DFT results

formula  symmetry  method  result
LiH₂AsO₄ (lithium dihydrogen arsenate)  P1  r2SCAN+rVV10  cell volume (8 atoms) 82.40 Å³
InCl₃ (indium trichloride)  C2/m  PET-OMat (a learned potential that was trained on PBE), at its own relaxed structure and not DFT's  volume of the unit cell (16 atoms) 500.8 Å³
TaV3Te8  P-6m2  r2SCAN+rVV10  unit-cell volume 316.2 Å³; number of atoms in the cell 12; volume per atom 26.35 Å³
CaZn₂PBr₃  Pm  PET-OMAD-S+D3(BJ) (machine-learned potential)  unit cell volume 175.1 Å³; number of formula units Z 1
PtSi₂C₂Sn  P3m1  rev-vdW-DF2  volume of the unit cell 82.25 Å³; number of atoms in the cell 6
KCa(CO3)F  P-6m2  r²SCAN  unit cell volume 99.61 Å³; number of atoms in the cell 7; volume per atom 14.23 Å³
Eu₂ZnGe₂OS₆  P4̄2₁m  GGA-PBEsol  cell volume V (Z = 2) 517.7 Å³
MnAu5  Cmmm  PET-OMat-S (machine-learned potential)  volume of the unit cell (12 atoms) 209.7 Å³; volume per atom 17.48 Å³
Nb3Pt4  I4/mmm  PET-OMAD-S (machine-learned potential)  cell volume V 227.6 Å³; number of formula units Z 2; volume per atom 16.26 Å³
NbAg₄  C2/m  GGA-PBEsol  unit cell volume 167.4 Å³; number of atoms in the cell 10
Cs₂RbYF₆  Fm3̄m  r²SCAN  cell volume 899.2 Å³; number of atoms in the cell 40; volume per atom 22.48 Å³
Y₄InTe₃  Cmmm  r2SCAN+rVV10  cell volume (Z = 2) 470.1 Å³
Cr₂B₃  Cmcm  r²SCAN  cell volume V (20 atoms) 159.2 Å³
Cu₅Sn₃  P6̄m2  SevenNet-l3i5 (machine-learned potential)  volume of the conventional unit cell 136.7 Å³; number of formula units Z 1
HT-clinoenstatite magnesium metasilicate  -  rigid-ion Morse (force field)  unit cell volume 441.7 Å³; number of atoms in the cell 40; volume per atom 11.04 Å³
SnV₂O₅  Cc  r2SCAN+U+rVV10  unit cell volume 355.8 Å³; number of atoms in the cell 32
LaAlGe (lanthanum aluminum germanide)  I4₁md  GGA-PBEsol  conventional cell volume (Z = 4) 273.8 Å³; volume per atom 22.81 Å³
Fe₂PtNi  Cmmm  EAM (force field)  volume of the conventional unit cell (Z = 2) 94.43 Å³
Sc₄ZrN₄  R3̄m  r2SCANh  cell volume (hexagonal axes, 27 atoms) 351.3 Å³
Ta₂CuAl  Pmmm  GGA-PBEsol  conventional cell volume 61.61 Å³; number of formula units Z 1
Sc₅Fe₄Cu  P4/mmm  PET-OMat-S (machine-learned potential)  volume of the unit cell (10 atoms) 156.1 Å³; volume per atom 15.61 Å³
Sr2RhTaO6  P21/c  r²SCAN  unit-cell volume 250.4 Å³; number of atoms in the cell 20
Nb₃VAu₂  Pm  PET-OMAD-S (machine-learned potential)  unit cell volume 98.78 Å³; number of atoms in the cell 6
C₂₂H₂₈N₂O₂S₂  C2  r2SCAN+rVV10  unit cell volume (112 atoms) 1017 Å³